First-principles data

r2SCAN meta-GGA run on HfTmF7 (space group P21) finished: electron effective mass mn* (density of states) = 3.1 mₑ, effective DOS Nc (T = 300 K) = 1.4e+20 cm^-3, CB1–CB2 separation = 0.03 eV
r2SCAN meta-GGA run on IrRuF6 (space group R-3) finished: electron effective mass mn* (density of states) = 7.5 mₑ, effective DOS Nc (T = 300 K) = 5.2e+20 cm^-3, energy separation to the next conduction band of the same spin = 1.10 eV, energy of the opposite-spin conduction band minimum above the CBM = 0.94 eV, effective mass of a hole (m*h) = 6.1 mₑ, density of states effective mass of holes = 16 mₑ